Calculated properties

Formula, Symmetry, Case, Functional, Heat-carrier mean free path (median) [nm], Median heat-carrier speed [km/s], Median lifetime of heat-carrying phonons [ps]
BaAgBiSe3, "P21/m, #11", at 300 kelvin, r2SCAN+rVV10, 28, 1.5, 15
Cu2ZnSiSe4, I-4, at 600 K, r²SCAN, 61, 2.4, 20
SnGeO3, C2/c, at 300 K, r²SCAN, 15, 2.4, 6.1
TbMoO4F, P21/c, at 600 K, r²SCAN, 11, 2.4, 3.5
ZnIn2Te3S, "P1, #1", at 300 kelvin, r2SCAN+rVV10, 79, 1.7, 41
SrEr2S4, Pnma, at 600 K, r²SCAN, 18, 2.2, 6.0
CsBe4(BO3)3, "Pnma, #62", at 300 kelvin, r²SCAN, 9.6, 2.4, 3.4
Heusler Fe2TiGe, -, at 600 kelvin, r²SCAN, 19, 2.9, 7.0
alpha-ditantalum carbide, "P-3m1, #164", at 300 kelvin, r²SCAN, 400, 1.9, 110
DyBi2O4I, "P4/mmm, #123", at 600 kelvin, r²SCAN, 7.1, 1.9, 4.3
hexagonal Mn3Ge, P63/mmc, at 600 K, r²SCAN, 4.1, 2.2, 2.0
Sr6Te5Se, C2/m, at 600 K, r2SCAN+rVV10, 16, 1.8, 8.3
aluminum oxide chloride, "Pmmn, #59", at 600 kelvin, r2SCAN+rVV10, 36, 4.5, 9.1
AlB12C2, Cm, at 600 K, r²SCAN, 58, 7.8, 5.9
Ag2AlTe3, Cc, at 300 K, r2SCAN+rVV10, 60, 1.4, 36
molybdenum monoboride, "I41/amd, #141", at 300 kelvin, r²SCAN, 97, 4.1, 26
BiGeSbO6, "P312, #149", at 300 kelvin, r²SCAN, 19, 2.5, 9.2
InSiP3, "Pnma, #62", at 600 kelvin, r²SCAN, 9.1, 3.0, 3.3
ZnSiAsP, Cc, at 300 K, r²SCAN, 380, 3.2, 110
CsCd4As3, "P4/mmm, #123", at 300 kelvin, r2SCAN+rVV10, 13, 1.5, 10
double perovskite NaNd2IrO6, -, at 300 kelvin, r²SCAN, 29, 2.5, 11
xenotime holmium(III) phosphate, -, at 300 kelvin, r²SCAN, 80, 3.5, 23
Rb2MnCl6, "Fm-3m, #225", at 300 kelvin, r2SCAN+U+rVV10, 13, 1.7, 6.7
MgMn(CO3)2, R-3, at 300 K, r2SCAN+U, 18, 3.5, 4.8